PBEsol+DMFT run on Se2 V3 (I4/mmm) finished: electronic specific heat coefficient Cel/T = 9.070 mJ/(mol K²)